- monoclinic La4N2Te2S (C2/m, #12), at 600 K: r2SCAN+rVV10 frequency below which heat is carried in 100 nm grains (50%) 63 cm-1, frequency below which heat is carried in 100 nm grains (90%) 372 cm-1
- orthorhombic CaLaO(BO3) (Pnma, #62), at 300 K: r2SCAN frequency below which heat is carried in 100 nm grains (50%) 67 cm-1
- trigonal Mn2PS6 (P-31m, #162), at 600 K: r2SCAN+rVV10 frequency below which heat is carried in 100 nm grains (50%) 117 cm-1, frequency below which heat is carried in 100 nm grains (90%) 222 cm-1
- monoclinic ScWN3 (P21/m, #11), at 600 K: r2SCAN frequency below which heat is carried in 100 nm grains (50%) 90 cm-1, frequency below which heat is carried in 100 nm grains (90%) 317 cm-1